Computed values

LaSc4Pd5 [P4/mmm] by DFT (r2SCAN) => formation enthalpy -0.9 eV/atom
C10H12N4O2SZn [P-1] by r2SCAN+rVV10 => S quadrupolar coupling magnitude 32.1 MHz, position of the highest-frequency peak in the sulfur NQR spectrum 16.1 MHz
orthorhombic barium metatitanate by HISS+SOC => calculated minimum direct band gap 5.067 eV [measured: BaTiO3 (tetragonal, P4mm): smallest direct gap = 3.05 eV (single crystal, 298 K, from k^2 extrapolation, optical absorption edge)]
zinc-blende beryllium monosulfide [F-43m], +2% equibiaxial strain in (001) by vdW-DF3-opt2 => volume 15 Å³/atom
sodium yttrium oxide [P6₃/mmc] by DSH => calculated energy band gap 7.2 eV
BaAlSiH [P3m1], 600 K by DFT (r2SCAN) => third-order anharmonic force in classically sampled thermal configurations as a percent of the harmonic force 28, percentage contribution of four-phonon processes to the scattering of heat-carrying phonons 10, Wigner coherence term as a percentage of total κ_L 2
NbSnS₂Se₂ [C2/m] by r2SCAN+D3(BJ) => minimum first-shell distance around Nb 2.495 Å, maximum distance from Nb to its first-shell neighbors 2.606 Å
ordered Ta₀.₂₅Nb₀.₇₅Mo [Pmmm] by DFT (r2SCAN) => spectral width of the hyperbolic regime 0.00 eV, ⟨ε_2^inter⟩ (800–2500 nm) 31
Ca3Mg7Rh4 [C2/m] by DFT (r2SCAN) => intensity reflection coefficient at 450 nm 58 %, intensity reflection coefficient at 550 nm 61 %, intensity reflection coefficient at 633 nm 64 %, intensity reflection coefficient at 650 nm 64 %
NbCoRhGa intermetallic [F-43m] by DFT (r2SCAN) => reflection dip wavelength λ_dip 720 nm, reflectivity at the dip wavelength 51 %
beta-gallium sesquioxide, N_O–Al_Ga pair by hybrid DFT (HSE06) (remark: Al_Ga–N_O(+3) has rearranged away from the named sites) => (+3/+1) CTL above the VBM 1.05 eV, (+3/+1) CTL below the CBM 3.13 eV
Hf2TaNb3N6 [R32] by DFT (r2SCAN) => electronic density of states near the Fermi level (within about 0.4 eV) 0.310 states/eV per atom
NbCu₂ intermetallic [P6/mmm] by DFT (PBEsol) => formation enthalpy 0.0 eV/atom
lanthanum palladium oxide LaPd₂O₃ [Pmmn] by DFT (r2SCAN) => shear modulus G 27 GPa, modulus of elasticity in tension 74 GPa
Mg₂Al₂S₂Se₃, neutral point defect Al_Mg in a sheet, 36-atom supercell by DFT (r2SCAN) (remark: doubtful) => total magnetic moment per cell 0.333 Bohr magnetons, highest spin magnetic moment among all atomic sites 0.013 Bohr magnetons
Ti5NbSn2 [I4/mmm] by DFT (r2SCAN) => magnetization 0.19 T, DOS spin polarization at E_F -30 %